Computed values

1. apatite-type Gd5Si3O12N: r2SCAN (remark: the magnetic order is undecided) magnetic moment 0.00 μB/formula unit
2. TiAlO3 (titanium aluminum oxide) (space group R3c): SCAN (remark: another spin order may be lower) magnetic moment 1.0 μB/formula unit
3. Hf3PtN (hafnium platinum nitride) (space group Pm-3m): PBE magnetic moment 0.00 μB/formula unit
4. CsCl-type NiMn: LDA magnetic moment 4.21 μB/formula unit
5. FePd2Cu (space group P4/mmm): optPBE-vdW (remark: other calculations of this phase find no net moment) magnetic moment 3.50 μB/formula unit
6. HgF2·H2O (space group Pnma): r²SCAN+rVV10 magnetic moment 0.00 μB/formula unit
7. Bi3TaO7 (bismuth tantalum oxide) (space group Cmcm): r²SCANh magnetic moment 0.00 μB/formula unit
8. intermetallic Ca6Pd16Al7 (space group Fm-3m): r2SCAN magnetic moment 0.00 μB/formula unit
9. NiCr2Se4 (nickel chromium selenide) (space group Fd-3m): r2SCAN magnetic moment 4.21 μB/formula unit
10. FeOsO4 (space group I41md): r²SCAN+U magnetic moment 0.00 μB/formula unit
11. intermetallic Ta4Co7Ni (space group C2/m): LDA magnetic moment 0.00 μB/formula unit
12. RbErS2 (rubidium erbium sulfide) (space group R-3m): B3LYP (remark: other calculations of this phase find no net moment) magnetic moment 3.0 μB/formula unit
13. intermetallic FeCo2 (space group C2/m): PW91 magnetic moment 5.78 μB/formula unit
14. Cu2Ni2O3 (copper nickel oxide) (space group Fddd): r2SCAN magnetic moment 0.00 μB/formula unit
15. Na2RuNbO6 (space group P21/c): r²SCAN+rVV10 magnetic moment 0.00 μB/formula unit
16. Ti2V2O9 (space group C2/c): r²SCAN+U magnetic moment 0.00 μB/formula unit
17. intermetallic Ru3Co (space group Imm2): PBE (remark: another spin order may be lower) magnetic moment 0.62 μB/formula unit
18. intermetallic YHf2Sn (space group Cmcm): r2SCAN magnetic moment 0.14 μB/formula unit
19. TlAg3O3 (thallium silver oxide) (space group P2/c): r2SCAN magnetic moment 0.00 μB/formula unit
20. IrTe (iridium telluride) (space group R-3m): r²SCAN+D4 magnetic moment 0.00 μB/formula unit
21. Mn3Si (space group Fm-3m): LDA (remark: doubtful) magnetic moment 1.05 μB/formula unit
22. La3CoPbO8 (space group Cmcm): r2SCAN magnetic moment 0.00 μB/formula unit
23. W5N6 (tungsten nitride) (space group P6_322): r2SCAN magnetic moment 0.00 μB/formula unit
24. intermetallic Hf2IrCo3 (space group R-3m): WC magnetic moment 2.80 μB/formula unit
25. K2Se5 (potassium pentaselenide) (space group P2_12_12_1): r²SCAN+rVV10 magnetic moment 0.00 μB/formula unit
26. intermetallic CoCu11 (space group C2/m): HSE06 (remark: another spin order may be lower) magnetic moment 2.00 μB/formula unit
27. Rb3V3O6(BO3)2 (space group P31m): r2SCAN magnetic moment 0.00 μB/formula unit
28. PdSi2S5 (space group Cm): optB86b-vdW magnetic moment 0.00 μB/formula unit
29. MnPF6I (space group Imma): HSE06 magnetic moment 0.00 μB/formula unit
30. TaMn6Al3As3 (tantalum manganese aluminum arsenide) (space group P-6m2): LDA (remark: another spin order may be lower) magnetic moment 10.41 μB/formula unit
31. CdGeBi2 (space group I-42d): r²SCAN+rVV10 magnetic moment 0.00 μB/formula unit
32. Pb2SbVO6 (space group Amm2): HSEsol (remark: another spin order may be lower) magnetic moment 1.87 μB/formula unit